Calculated properties

Compound & Symmetry & Functional & Remark & Result \\
\hline
HgCdTe$_2$(100) [zincblende (110)] with an InGaSb$_2$(100) [zincblende (110)] overlayer, lattice match 3 & - & r2SCAN+rVV10 with HSE06 band edges & not checked against measurements & valence offset (film less substrate) 0.49 eV; conduction offset (film less substrate) 0.17 eV \\
ScHf$_3$Zr$_2$CuTe$_2$ & P3$_1$21 & r2SCAN+rVV10 & - & volume 20.9 Å³ per atom \\